{"compound": "C7H17CoF3N5O6S", "space_group": "P21", "method": "r²SCAN+rVV10", "energy above hull [meV/atom]": 179, "cohesive energy [eV/atom]": 4.32, "density [g/cm³]": 2.01}
{"compound": "CrZnCsTe3", "space_group": "P21/m, no. 11", "method": "r²SCAN+rVV10", "energy above hull [meV/atom]": 29, "cohesive energy [eV/atom]": 3.01, "density [g/cm³]": 5.38, "formation energy with spin-orbit coupling [eV/atom]": -0.716}
{"compound": "ThPN3", "space_group": "Cmcm", "method": "r2SCAN", "energy above hull [meV/atom]": 0.0, "cohesive energy [eV/atom]": 6.26, "density [g/cm³]": 7.29, "formation energy with spin-orbit coupling [eV/atom]": -1.519}
{"compound": "Bi2TbLi3S6", "space_group": "C2/m, no. 12", "method": "r2SCAN", "remark": "4f levels left out", "energy above hull [meV/atom]": 1, "density [g/cm³]": 5.14, "formation energy with spin-orbit coupling [eV/atom]": -1.219}
{"compound": "Al2AgCsCl8", "space_group": "P-3, no. 147", "method": "r²SCAN+rVV10", "energy above hull [meV/atom]": 0.0, "cohesive energy [eV/atom]": 3.64, "density [g/cm³]": 2.97}
{"compound": "Rb2TlCd2F7", "space_group": "I4/mmm", "method": "r2SCAN", "energy above hull [meV/atom]": 22, "cohesive energy [eV/atom]": 3.54, "density [g/cm³]": 5.52, "formation energy with spin-orbit coupling [eV/atom]": -2.533}
{"compound": "Al2Os3Si3", "space_group": "P-1, no. 2", "method": "r2SCAN", "energy above hull [meV/atom]": 0.0, "cohesive energy [eV/atom]": 6.23, "density [g/cm³]": 10.38, "formation energy with spin-orbit coupling [eV/atom]": -0.513}
{"compound": "ordered Cs0.2Rb0.8F", "space_group": "C2/m, no. 12", "method": "r2SCAN", "energy above hull [meV/atom]": 5, "cohesive energy [eV/atom]": 3.67, "density [g/cm³]": 4.06}
{"compound": "K2Fe(TeO4)2·2H2O", "space_group": "P-1, no. 2", "method": "r²SCAN+U", "energy above hull [meV/atom]": 98, "density [g/cm³]": 3.54, "formation energy with spin-orbit coupling [eV/atom]": -1.319}
{"compound": "UHBrCl", "space_group": "R3m, no. 160", "method": "r²SCAN+rVV10", "energy above hull [meV/atom]": 10, "cohesive energy [eV/atom]": 4.32, "density [g/cm³]": 6.48, "formation energy with spin-orbit coupling [eV/atom]": -1.503}
{"compound": "YBiO4", "space_group": "P21/c", "method": "r2SCAN", "energy above hull [meV/atom]": 0.0, "cohesive energy [eV/atom]": 5.17, "density [g/cm³]": 7.46, "formation energy with spin-orbit coupling [eV/atom]": -2.129}
{"compound": "SnNa8P4", "space_group": "Fd-3m, no. 227", "method": "r2SCAN", "energy above hull [meV/atom]": 0.0, "cohesive energy [eV/atom]": 2.45, "density [g/cm³]": 2.25, "formation energy with spin-orbit coupling [eV/atom]": -0.496}